DFT results

[LDA] carobbiite (FK): computed smallest direct gap = 6.359 eV; vs measured: band gap = 10.7 eV (rocksalt)
[GW (G0W0@PBEsol)] zinc-blende BeSe (F-43m): computed smallest direct gap = 5.766 eV; vs measured: smallest direct gap = 5.5 eV (zincblende, direct gap at zone centre)
[GGA-PBEsol] Nb-Mo compound NbMo (No. 221): longitudinal speed of sound in a polycrystal = 6.066 km/s, transverse speed of sound in a polycrystal = 3.056 km/s, elastic Debye temperature = 402.5 K; vs measured: Nb0.5Mo0.5 (alloy, bcc, Im-3m): Debye temperature = 380 K (calorimetric)
[r²SCAN+rVV10] Lu-Ir-In compound LuIrIn (No. 189): net magnetic moment = 0.00 μB/atom
[r²SCAN+rVV10 with independent particles and HSE06's gap, at 589 nm] Ba2OI2 (Ibam): birefringence at 589 nm, if that lies below the direct gap = 0.021, refractive index at 589 nm, if that lies below the direct gap = 1.98
[r²SCAN+rVV10] NaSbSe₂ (No. 7): volume = 27.2 Å³/atom
[HSE] lithium fluoride LiF: computed least direct gap = 11.79 eV; vs measured: band gap = 13.7 eV (single crystal, optical absorption)
[GGA-PBEsol] magnesium zirconium sulfide Mg₇Zr₂S₁₁ (No. 71): net magnetic moment = 0.00 μB/atom